Simulation summary

r²SCAN with HSE06 band edges gives the a-ZrO2/crystalline PdW interface, with 2 O/nm² at the interface (remark: a learned potential made the glass; doubtful) a hole barrier of 3.532 eV.
HSEsol predicts that Ag16In8Al8Se31S (P1) has a computed band gap of 1.54 eV.
SCAN gives In4Al2AsSb5 (P3m1) a volume of 31.8 Å³/atom.
r²SCAN predicts that Sc5MgZn6 (Immm) has an interband ε2 (0.5 eV) of 69, an interband ε2 (0.75 eV) of 23, an interband ε2 (1 eV) of 13, an interband ε2 (1.25 eV) of 15, an interband ε2 (1.5 eV) of 15 and an interband ε2 (2 eV) of 16.
PET-OMAD-S (machine-learned potential) gives Ba2Ag2SnSe4S (Cm) a shear modulus (Hill average) of 16.99 GPa, a Young's modulus (Hill average) of 45.61 GPa, a Poisson's ratio (Hill average) of 0.342, a longitudinal speed of sound in a polycrystal of 3.371 km/s, a transverse speed of sound in a polycrystal of 1.651 km/s and an elastic Debye temperature of 187.6 K.
HSE06 gives substitutional La on the Ba site (La_{Ba}) in BaAgScSe3 (P2_1/m) a transition level above valence band (+1/0) of 1.39 eV and a transition level below conduction band (+1/0) of 0.03 eV.
PBEsol+DMFT predicts that trivanadium tetrasulfide (P6_3/m) has a largest lasting moment of a d shell in the paramagnet of 0.406 μB and a largest instantaneous moment of a d shell of 1.868 μB.
r²SCAN+rVV10 gives SrIn2Se2S2 (Cccm) a mean electron mass of 0.28 m_e.
r²SCAN predicts that calcite-type chromium orthoborate has a shear modulus of 125 GPa and a Young's modulus of 314 GPa.
r²SCAN with HSE06 band edges predicts that Zn on the Cd site (Zn_{Cd}) in CdZn4Se5 (R3m) (in the growth limit that most favours this defect) (remark: Its formation energy is below zero at every Fermi level, so either the crystal takes up this defect in bulk, or a competing phase that would limit it isn't listed) has a formation energy with Fermi level in mid gap of -0.20 eV.
rMS-RPBEl gives substitutional Ce on the La site (Ce_{La}) in CaLa2Cu3 (P4/mmm) (1 out of 8) a density of states within about 0.4 eV of the Fermi level of 1.053 states/eV per atom.
r²SCAN+rVV10 gives the a-GeO2/Ge (001) interface, slab 2 of 3 (remark: an idealized interface; not checked against measurements) an inverse interface capacitance with relaxed ions of 1.9 m²/F and an added equivalent oxide thickness with relaxed ions of 0.7 Å.
r²SCAN+rVV10 predicts that a (210) slab of K3SbSe3 (P2_13) (outermost layer Sb, subsurface K and Se) has a filled surface states above valence top of 0.69 eV, an empty surface states below conduction bottom of 0.70 eV and a tensile surface stress averaged over directions of 0.1 N/m.
PET-MAD-S 1.6 (machine-learned potential) predicts that ScTlGeI6 (P312) has a volume of 42.7 Å³/atom.
r²SCAN with spin–orbit coupling predicts that holes in Cs2CO3 (Pnma) (remark: The holes are so heavy that they may hop rather than move in bands, which the calculation assumes) has a highest power factor over relaxation time (300 K) of 5.4 ×10¹⁰ W/(m K² s), a highest power factor over relaxation time (600 K) of 4.2 ×10¹⁰ W/(m K² s) and a highest power factor over relaxation time (900 K) of 3.1 ×10¹⁰ W/(m K² s).
r²SCAN+rVV10 predicts that the hexagonal SrAg5 (11-21)/orthorhombic BiVO4 (010) interface (remark: this method failed a lab check: work of separation) has a work of separation of 0.986 J/m².